Calculated properties

Ga2BaTe4 [Cccm, #66], n-type carriers by r2SCAN with spin–orbit coupling (remark: The undoped crystal's own electrons and holes change the coefficient by 10 μV/K or more up to 10¹⁸ per cm³ at 900 K, and the second set's often at heavier doping and lower temperature too. Those values hang on the gap, and on giving electrons and holes the same relaxation time. r2SCAN usually makes a gap too narrow. HSE06 gives these bands a gap of 0.95 eV) → Seebeck coefficient at 900 K (doping 1e+18 per cm³) -282 μV/K, Seebeck coefficient at 900 K (doping 1e+19 per cm³) -265 μV/K, Seebeck coefficient at 900 K (doping 1e+20 per cm³) -109 μV/K
W2AgYO8 [C2/m, #12], holes by r2SCAN with spin–orbit coupling → Seebeck coefficient at 900 K (doping 1e+18 per cm³) 776 μV/K, Seebeck coefficient at 900 K (doping 1e+19 per cm³) 578 μV/K, Seebeck coefficient at 900 K (doping 1e+20 per cm³) 379 μV/K, Seebeck coefficient at 900 K (doping 1e+21 per cm³) 179 μV/K
GeS2O6 [P21/c, #14], n-type carriers by HSE06 with spin–orbit coupling → Seebeck coefficient at 900 K (doping 1e+18 per cm³) -575 μV/K, Seebeck coefficient at 900 K (doping 1e+19 per cm³) -378 μV/K, Seebeck coefficient at 900 K (doping 1e+20 per cm³) -190 μV/K
magnesium aluminium oxide [Cmcm, #63], holes by r2SCAN with spin–orbit coupling → Seebeck coefficient at 900 K (doping 1e+18 per cm³) 834 μV/K, Seebeck coefficient at 900 K (doping 1e+19 per cm³) 636 μV/K, Seebeck coefficient at 900 K (doping 1e+20 per cm³) 438 μV/K, Seebeck coefficient at 900 K (doping 1e+21 per cm³) 245 μV/K